First-principles data

r2SCAN+rVV10 run on Y5Sb4As (I4/mmm) finished: σ_abs/V for a small spherical nanoparticle in water at λ = 400–700 nm = 12 μm²/μm³, σ_abs/V for a small spherical nanoparticle in water at λ = 700–1350 nm = 4.5 μm²/μm³
r²SCAN run on Pd6Au5Sb (Immm) finished: σ_abs/V for a small spherical nanoparticle in water at λ = 400–700 nm = 21 μm²/μm³, σ_abs/V for a small spherical nanoparticle in water at λ = 700–1350 nm = 4.5 μm²/μm³
r²SCAN run on La2RhGe3 (Fmmm) finished: σ_abs/V for a small spherical nanoparticle in water at λ = 400–700 nm = 14 μm²/μm³, σ_abs/V for a small spherical nanoparticle in water at λ = 700–1350 nm = 5.0 μm²/μm³
r²SCAN run on Ca3YAg4 (#123) finished: σ_abs/V for a small spherical nanoparticle in water at λ = 400–700 nm = 44 μm²/μm³, σ_abs/V for a small spherical nanoparticle in water at λ = 700–1350 nm = 7.5 μm²/μm³
r²SCAN run on Ti2ZnSn (#139) finished: σ_abs/V for a small spherical nanoparticle in water at λ = 400–700 nm = 16 μm²/μm³, σ_abs/V for a small spherical nanoparticle in water at λ = 700–1350 nm = 6.2 μm²/μm³
r²SCAN run on Y3Zr3TaN8 (#166) finished: σ_abs/V for a small spherical nanoparticle in water at λ = 400–700 nm = 4.8 μm²/μm³, σ_abs/V for a small spherical nanoparticle in water at λ = 700–1350 nm = 28 μm²/μm³
r²SCAN run on SrCu2Al2 (I4/mmm) finished: σ_abs/V for a small spherical nanoparticle in water at λ = 400–700 nm = 25 μm²/μm³, σ_abs/V for a small spherical nanoparticle in water at λ = 700–1350 nm = 4.3 μm²/μm³
r²SCAN run on Ni2PdSi4 (#166) finished: σ_abs/V for a small spherical nanoparticle in water at λ = 400–700 nm = 15 μm²/μm³, σ_abs/V for a small spherical nanoparticle in water at λ = 700–1350 nm = 5.7 μm²/μm³
r²SCAN run on Sc5Mg2Cu2In (#127) finished: σ_abs/V for a small spherical nanoparticle in water at λ = 400–700 nm = 22 μm²/μm³, σ_abs/V for a small spherical nanoparticle in water at λ = 700–1350 nm = 7.0 μm²/μm³
r²SCAN run on Ca2RuIr3Ga4 (P-4m2) finished: σ_abs/V for a small spherical nanoparticle in water at λ = 400–700 nm = 17 μm²/μm³, σ_abs/V for a small spherical nanoparticle in water at λ = 700–1350 nm = 4.5 μm²/μm³
r²SCAN run on LaScCo4B4 (#123) finished: σ_abs/V for a small spherical nanoparticle in water at λ = 400–700 nm = 17 μm²/μm³, σ_abs/V for a small spherical nanoparticle in water at λ = 700–1350 nm = 4.9 μm²/μm³
r²SCAN run on Mg6PdSn (#123) finished: σ_abs/V for a small spherical nanoparticle in water at λ = 400–700 nm = 12 μm²/μm³, σ_abs/V for a small spherical nanoparticle in water at λ = 700–1350 nm = 3.4 μm²/μm³
r²SCAN run on Au2RhIn (I-4m2) finished: σ_abs/V for a small spherical nanoparticle in water at λ = 400–700 nm = 16 μm²/μm³, σ_abs/V for a small spherical nanoparticle in water at λ = 700–1350 nm = 6.5 μm²/μm³
r²SCAN run on Mn4Co3Ni (#139) finished: σ_abs/V for a small spherical nanoparticle in water at λ = 400–700 nm = 10 μm²/μm³, σ_abs/V for a small spherical nanoparticle in water at λ = 700–1350 nm = 7.2 μm²/μm³
r²SCAN run on Sr2Ca6IrAu (Fm-3m) finished: σ_abs/V for a small spherical nanoparticle in water at λ = 400–700 nm = 45 μm²/μm³, σ_abs/V for a small spherical nanoparticle in water at λ = 700–1350 nm = 8.3 μm²/μm³
r²SCAN run on InGa8Al2 (#12) finished: σ_abs/V for a small spherical nanoparticle in water at λ = 400–700 nm = 5.7 μm²/μm³, σ_abs/V for a small spherical nanoparticle in water at λ = 700–1350 nm = 1.8 μm²/μm³
r²SCAN run on La6RhIrPt2 (#146) finished: σ_abs/V for a small spherical nanoparticle in water at λ = 400–700 nm = 18 μm²/μm³, σ_abs/V for a small spherical nanoparticle in water at λ = 700–1350 nm = 6.4 μm²/μm³
r²SCAN run on Hf2Mo3Si4 (#14) finished: σ_abs/V for a small spherical nanoparticle in water at λ = 400–700 nm = 14 μm²/μm³, σ_abs/V for a small spherical nanoparticle in water at λ = 700–1350 nm = 5.0 μm²/μm³
r²SCAN run on Na4P3 (#63) finished: σ_abs/V for a small spherical nanoparticle in water at λ = 400–700 nm = 5.2 μm²/μm³, σ_abs/V for a small spherical nanoparticle in water at λ = 700–1350 nm = 11 μm²/μm³
r²SCAN run on LaIrP (#198) finished: σ_abs/V for a small spherical nanoparticle in water at λ = 400–700 nm = 14 μm²/μm³, σ_abs/V for a small spherical nanoparticle in water at λ = 700–1350 nm = 3.9 μm²/μm³
r²SCAN run on Sr2AuN (#63) finished: σ_abs/V for a small spherical nanoparticle in water at λ = 400–700 nm = 17 μm²/μm³, σ_abs/V for a small spherical nanoparticle in water at λ = 700–1350 nm = 4.0 μm²/μm³
r²SCAN run on ScMnP (#189) finished: σ_abs/V for a small spherical nanoparticle in water at λ = 400–700 nm = 16 μm²/μm³, σ_abs/V for a small spherical nanoparticle in water at λ = 700–1350 nm = 4.4 μm²/μm³
r2SCAN+rVV10 run on NiCoS4 (#10) finished: σ_abs/V for a small spherical nanoparticle in water at λ = 400–700 nm = 16 μm²/μm³, σ_abs/V for a small spherical nanoparticle in water at λ = 700–1350 nm = 4.9 μm²/μm³
r²SCAN run on Sr2Pd4In3Sn (P-4m2) finished: σ_abs/V for a small spherical nanoparticle in water at λ = 400–700 nm = 37 μm²/μm³, σ_abs/V for a small spherical nanoparticle in water at λ = 700–1350 nm = 3.8 μm²/μm³